First-principles data

PBEsol run on cubic zirconium monocarbide finished: D_calc = 6.736 g/cc, avg. NN distance rNN = 2.335 Å, lattice parameter a = 4.669 Å, average nearest-neighbor distance at the 6-coordinate Zr site = 2.335 Å; vs experiment: density = 6.46 g/cm³ (fcc), a = 4.688 Å
LDA run on GaAl2P3 (I-4m2, tetragonal), +1.6% uniaxial strain along [001], other dimensions held finished: average electron effective mass = 0.34 m_0
r2SCAN+rVV10, from the optical spectrum run on CsMgPo3 (Cmcm) finished: intraband plasma frequency = 5.12 eV
optB88-vdW run on 1T-hafnium disulphide (P-3m1, trigonal) finished: computed smallest valence-to-conduction band gap at the same k-point = 1.904 eV
r2SCAN+rVV10 run on defect chalcopyrite CdAl2Te4 finished: atomic volume = 32.3 Å³ per atom
LDA run on hcp magnesium metal (P6_3/mmc, hexagonal) finished: minimum optical phonon frequency ω_min at the Γ point (imaginary modes negative) = 129.5 cm⁻¹
PBEsol run on HfRhCoAl (P4mm, tetragonal) finished: atomic volume = 14.3 Å³ per atom
PET-MAD-S 1.6 (machine-learned potential) run on TiNbTaAl5 (P4/mmm, tetragonal) (remark: without LO-TO splitting) finished: ω_max(Γ) = 318 cm⁻¹
RPBE run on Sm2Pd2Pb(201) slab (P4/mbm, tetragonal) finished: activation barrier Ea for N2(ads) dissociation calculated with the RPBE functional = 2.15 eV, RPBE activation energy for N2 dissociation from the gas phase = 1.99 eV, dissociative chemisorption energy of N2 with fragments on neighbouring sites at the RPBE level = 0.62 eV, RPBE transition-state energy for N2 dissociation = 1.99 eV, non-dissociative N2 adsorption energy with the RPBE functional = -0.16 eV
PET-OMAD-S (machine-learned potential) run on wurtzite beryllium sulphide (remark: without LO-TO splitting) finished: ω_max(Γ) = 612 cm⁻¹
PBEsol run on rock-salt CaTe (Fm-3m) finished: computed smallest valence-to-conduction band gap at the same k-point = 2.493 eV
r2SCAN run on CaScNi2As2 (P6_3/mmc, hexagonal) finished: D_calc = 5.70 g/cc, energy relative to competing phases = 22 meV atom⁻¹, cohesive energy per atom = 4.50 eV per atom, density of states at the Fermi energy = 0.39 per eV per atom